First-principles data

Ba-Sr-Ca compound Ba10Sr6Ca in P-31m; r²SCAN; energy above the convex hull: 54 meV per atom; crystal binding energy relative to isolated atoms: 1.92 eV/atom; DOS(EF): 1.04 per eV per atom; γ_band: 41.8 mJ/(mol K²); ρ_calc: 3.00 g/cm3
Y-Sc-Mg compound Y3ScMg6 in P21/m; r²SCAN; energy above the convex hull: 24 meV per atom; crystal binding energy relative to isolated atoms: 2.74 eV/atom; DOS(EF): 0.75 per eV per atom; γ_band: 17.6 mJ/(mol K²); ρ_calc: 2.95 g/cm3
Li3ZnNb4O12 (lithium zinc niobium oxide) in P1; r²SCAN; energy above the convex hull: 42 meV per atom; crystal binding energy relative to isolated atoms: 5.95 eV/atom; DOS(EF): 0.27 per eV per atom; γ_band: 12.8 mJ/(mol K²); ρ_calc: 5.02 g/cm3
Y8SiP3Se4 in R-3m; r²SCAN; energy above the convex hull: 0.0 meV per atom; crystal binding energy relative to isolated atoms: 5.54 eV/atom; DOS(EF): 0.31 per eV per atom; γ_band: 11.7 mJ/(mol K²); ρ_calc: 5.01 g/cm3